Q: What does r2SCAN+rVV10 shifted to the HSE06 gap give for La2TeS2 (space group Immm)?
A: The photon energy hν at the 1 per micron onset of direct absorption is 3.12 eV, the computed energy difference ΔE (absorption onset minus band gap) is 0.39 eV, the photon energy hν at the 10 per micron onset of direct absorption is 3.22 eV, the absorption coefficient at 589 nm from direct transitions is 0.00 per μm and the limiting efficiency of a 0.5-micrometre-thick solar cell based on the direct absorption spectrum is 3.0 %.

Task: estimate the DFT (r2SCAN) result for NaSr2PuO6 (space group P21/c).
Answer: rms vibrational amplitude of Na in the a direction at 298 K 0.103 Å, Na rms displacement from equilibrium along b, ⟨u_b²⟩^(1/2), at 298 K 0.100 Å, 298 K rms displacement ⟨u_c²⟩^(1/2) of sodium atoms 0.097 Å, rms vibrational amplitude of Sr in the a direction at 298 K 0.092 Å, Sr rms displacement from equilibrium along b, ⟨u_b²⟩^(1/2), at 298 K 0.092 Å and 298 K rms displacement ⟨u_c²⟩^(1/2) of strontium atoms 0.095 Å

Q: What does DFT (r2SCAN) give for Sc7In (space group Fm-3m)?
A: The reflectance at a wavelength of 450 nm is 42 %, the reflectance at a wavelength of 550 nm is 50 %, the reflectance at a wavelength of 633 nm is 60 % and the reflectance at a wavelength of 650 nm is 62 %.

Task: estimate the DFT-PBEsol result for parawollastonite-type cadmium metasilicate (+2% uniaxial strain parallel to [010]).
Answer: elastic strain energy 2.415 meV per atom and applied uniaxial stress (σ > 0 for tension) 3.047 GPa